According to DFT (r2SCAN), Mn₃Ba₂Sb₂O₂ (I4/mmm, tetragonal) has an energy above the hull (EAH) of 9 meV per atom, an energy of cohesion of 4.22 eV atom⁻¹, a DOS(EF) of 0.16 per eV per atom, an unrenormalized Sommerfeld coefficient γ0 of 3.42 mJ/(mol K²), a mass per unit volume of 6.02 g cm⁻³ and a formation energy per atom including spin-orbit coupling of -1.495 eV atom⁻¹.
According to DFT (r2SCAN), pyrite-type SnN₂ has a lowest zone-centre optic mode frequency (negative when imaginary) of 154.1 1/cm, an orientation-averaged linear thermal expansion coefficient αL(300 K) of 5.029 ×10⁻⁶ K⁻¹, a macroscopic Grüneisen parameter at 300 K of 1.255, a Cp (300 K) of 50.91 J/(mol K) and an absolute entropy at 298.15 K of 44.01 J/(mol K).
According to DFT (r2SCAN), Co₄Hf₃Ge₂Si₂ (Immm, orthorhombic) has an energy above the hull (EAH) of 0.0 meV per atom, an energy of cohesion of 5.68 eV atom⁻¹, a DOS(EF) of 0.40 per eV per atom, an unrenormalized Sommerfeld coefficient γ0 of 10.3 mJ/(mol K²), a mass per unit volume of 10.41 g cm⁻³ and a formation energy per atom including spin-orbit coupling of -0.669 eV atom⁻¹.
At the DFT (r2SCAN) level, Ga₂ZrHf₂ (P4/mbm, tetragonal) shows an energy above the hull (EAH) of 38 meV per atom, an energy of cohesion of 5.35 eV atom⁻¹, a DOS(EF) of 0.69 per eV per atom, an unrenormalized Sommerfeld coefficient γ0 of 8.20 mJ/(mol K²), a mass per unit volume of 10.05 g cm⁻³ and a formation energy per atom including spin-orbit coupling of -0.531 eV atom⁻¹.
According to r2SCAN+U, Sr2CoPtO6 (P-1) has an energy above the hull (EAH) of 28 meV per atom, a DOS(EF) of 0.42 per eV per atom, an unrenormalized Sommerfeld coefficient γ0 of 10.0 mJ/(mol K²), a mass per unit volume of 7.19 g cm⁻³ and a formation energy per atom including spin-orbit coupling of -1.869 eV atom⁻¹.
At the r2SCAN, harmonic level, CrBe3 (Pm-3m) shows an upper-to-lower edge frequency ratio of the lowest phonon band gap (r2SCAN, 1 if no gap) of 1.09, a ZPVE (r²SCAN) of 88.2 meV per atom and a lattice vibrational entropy (r2SCAN, T = 298 K) of 42.8 J/(mol K).
At the DFT (r2SCAN) level, Ga₂Rh₂Y (I4/mmm, tetragonal) shows an energy above the hull (EAH) of 4 meV per atom, an energy of cohesion of 5.02 eV atom⁻¹, a DOS(EF) of 0.43 per eV per atom, an unrenormalized Sommerfeld coefficient γ0 of 5.05 mJ/(mol K²) and a mass per unit volume of 8.18 g cm⁻³.
At the PBEsol+DMFT level, NiAs-type TiAs (at 4 GPa) shows an electronic specific heat coefficient of 4.828 mJ/(mol K²).
At the PBEsol+DMFT level, NbVPt8 (Cmmm) shows an electronic specific heat coefficient of 26.36 mJ/(mol K²).
At the DFT (r2SCAN) level, Zn₂IrSr₂ (C2/m, monoclinic) shows an energy above the hull (EAH) of 33 meV per atom, an energy of cohesion of 3.04 eV atom⁻¹, a DOS(EF) of 0.46 per eV per atom, an unrenormalized Sommerfeld coefficient γ0 of 5.45 mJ/(mol K²), a mass per unit volume of 6.32 g cm⁻³ and a formation energy per atom including spin-orbit coupling of -0.290 eV atom⁻¹.
At the PBEsol+DMFT level, MnMoTaV (P4₂/mmc, tetragonal) shows an electronic specific heat coefficient of 6.652 mJ/(mol K²).
At the DFT (r2SCAN) level, Ti₄HfN (C2/c, monoclinic) shows an energy above the hull (EAH) of 50 meV per atom, an energy of cohesion of 5.68 eV atom⁻¹, a DOS(EF) of 0.60 per eV per atom, an unrenormalized Sommerfeld coefficient γ0 of 8.46 mJ/(mol K²), a mass per unit volume of 6.72 g cm⁻³ and a formation energy per atom including spin-orbit coupling of -0.697 eV atom⁻¹.